DFT results

Ti3W3B4 [Amm2]; DFT (r2SCAN); reflectance (450 nm) 50 %; reflectance (550 nm) 54 %; reflectance (633 nm) 53 %; reflectance (650 nm) 53 %
Ir₅ZrP [P4/mmm]; DFT (r2SCAN); reflectance (450 nm) 53 %; reflectance (550 nm) 45 %; reflectance (633 nm) 48 %; reflectance (650 nm) 49 %